DFT results

Li3Nb4O8 (P-3m1); r²SCAN; magnetic moment per formula unit: 0.00 μB